* Li4SO3H4 (Pm): MACE-MPA-0 (machine-learned potential) volume 10 Å³ per atom
* NdIr3B2 (P6/mmm): DFT (r2SCAN) resistivity times mean free path along worst axis 23.5 ×10⁻¹⁶ Ω m²
* La2TiNiO6 (R-3): PBEsol+DMFT largest lasting moment of a d shell in the paramagnet 1.837 μB, largest instantaneous moment of a d shell 1.888 μB
* Immm K2PtS2(011)/F-43m GaAs(100): r2SCAN+rVV10 with HSE06 band edges valence offset (film less substrate) -1.42 eV, conduction offset (film less substrate) -0.326 eV
* P4_12_12 SiO2(101) with a P-3m1 TiS2(0001) overlayer: r2SCAN+rVV10 work of separation 0.699 J/m², shortest distance across 1.66 Å, interface dipole -0.882 eV
* CaRuIrGa2 (P4/nmm): DFT (r2SCAN) colour CIELAB (L*) 83, colour CIELAB (a*) 0.00, colour CIELAB (b*) 5, colour CIELAB (C*) 5
* Hf on Cd2SeTe(110): DFT (r2SCAN) interface energy -0.02 J/m²
* Sr(BF4)3 (P6_3/m): DFT (r2SCAN) density 2.62 g/cm³
* Sc(0001)/single-layer BiOCl contact: r2SCAN+rVV10 (remark: the sheet didn't stay whole) unrelaxed work of separation 5.07 J/m², spacing 1.81 Å, work function of the contact 3.67 eV, change of vacuum level on adding the sheet 1.09 eV
* amorphous 41.2In2O3–26.9Ga2O3–20.2MgO–11.8ZnO (mol%): r2SCAN+rVV10 (remark: a learned potential made the glass) harmonic heat capacity (100 K) 0.185 J/(g K), harmonic heat capacity (150 K) 0.274 J/(g K), harmonic heat capacity (200 K) 0.342 J/(g K), harmonic heat capacity (250 K) 0.392 J/(g K), harmonic heat capacity (300 K) 0.428 J/(g K), harmonic heat capacity (400 K) 0.473 J/(g K)
* BaP (P-62m): r2SCAN+rVV10 shifted to the HSE06 gap computed onset above band gap 0.41 eV, onset of direct absorption at 10 per μm 1.85 eV, direct absorption at 589 nm 21 per μm, efficiency of an ideal solar cell 0.5 μm thick by direct absorption 22.1 %
* ordered Cd0.25Zn0.75Te (P-43m), cadmium vacancy (VCd): r2SCAN+rVV10 with HSE06 band edges unpaired electrons (charge 0) 0.00, unpaired electrons (charge -1) 1, unpaired electrons (charge -2) 0.00